[DD-RSH-CAM] AlF3 in P4/nmm, interstitial Li (remark: further charges may be stable): (+/0) CTL above the VBM = 13.65 eV, (+/0) CTL below the CBM = 1.64 eV
[r2SCAN with HSE06 band edges] AgZn₂AlS₄ in I4̄2m, H interstitial (Hᵢ): (+/-) CTL above the VBM = 2.03 eV, (+/-) CTL below the CBM = 1.06 eV